DFT results

Formula & Space group & Functional & Mean atomic volume [Å³ per atom] \\
\hline
CuO2F & C2221, orthorhombic & rev-vdW-DF2 & 10.7 \\